First-principles data

r²SCAN gives In5 Rh2 in No. 12 a real part of the relative permittivity at 633 nm of -2.5 and an absorptive part ε2 of the complex permittivity for 633 nm light of 21.
r2SCAN+D3(BJ) predicts that a sheet of H3OBr in R3m (3 layers) has a cleaving energy of 0.2 J m-2.